Simulation summary

PdMn3O8 (#166) | r2SCAN+U+rVV10 | average Bader charge of Mn 1.99 e | average Bader charge of Pd 1.50 e | average Bader charge of O -0.93 e
Cu2GdSi2 (#139) | r2SCAN meta-GGA | average Bader charge of Gd 1.57 e | average Bader charge of Cu -0.31 e | average Bader charge of Si -0.47 e
Zn2Au4Sr2Ba3 (#164) | r2SCAN+rVV10 | average Bader charge of Ba 1.25 e | average Bader charge of Sr 0.98 e | average Bader charge of Au -1.40 e | average Bader charge of Zn -0.06 e
Zr4NSe5 (#12) | r2SCAN meta-GGA | average Bader charge of Zr 1.84 e | average Bader charge of N -2.01 e | average Bader charge of Se -1.07 e
ZnNi3B (#194) | r2SCAN meta-GGA | average Bader charge of Ni -0.08 e | average Bader charge of Zn 0.33 e | average Bader charge of B -0.08 e
Ga4Ca3Ge4 (#12) | r2SCAN meta-GGA | average Bader charge of Ca 1.39 e | average Bader charge of Ga -0.19 e | average Bader charge of Ge -0.85 e
SnMg2YN (#123) | r2SCAN meta-GGA | average Bader charge of Y 1.68 e | average Bader charge of Mg 1.62 e | average Bader charge of Sn -2.56 e | average Bader charge of N -2.37 e
AuPd4Te (#65) | r2SCAN meta-GGA | average Bader charge of Pd -0.05 e | average Bader charge of Au -0.16 e | average Bader charge of Te 0.38 e